First-principles data

Crystal & Symmetry & System & Theory & Remark & Result \\
\hline
ordered MnHf0.5Ti0.5O3 & R3 & - & r²SCAN+U & - & elastic stiffness constant C11 321 GPa; elastic stiffness constant C12 150 GPa; elastic stiffness constant C13 124 GPa; elastic stiffness constant C33 255 GPa; elastic stiffness constant C44 80.6 GPa; elastic stiffness constant C14 3.8 GPa \\
SrCaAu2Zn & Imm2 & uniaxial [001] strain of +1% & r2SCAN & - & DOS near E_F (about ±0.2 eV) 0.423 states/eV per atom; E(ε) − E(0) 0.465 meV/atom; uniaxial stress (tension positive) 0.608 GPa \\
Sr2YBiO6 & P21/c & - & r2SCAN & - & pressure derivative of the band gap 48.0 meV/GPa; calculated change in band gap per unit volumetric strain -6.24 eV; calculated change in the smallest direct energy gap per unit volumetric strain -6.88 eV; incompressibility K 130 GPa \\
Ba3SrAg4Se6 & Cm & -1.5% biaxial strain in the (100) plane, other dimensions held & r2SCAN & without LO-TO splitting & ω_max(Γ) 180 cm-1 \\